First-principles data

We ran r²SCAN on Tl2Ag2US4 (C2/m) and found that its energy above hull is 0.0 meV/atom, its cohesive energy is 3.88 eV/atom, its density is 7.44 g/cm³ and its formation energy with spin-orbit coupling is -0.825 eV/atom. We ran r²SCAN on La2TiAu3Al4 (P-4m2) and found that its bulk modulus is 94 GPa.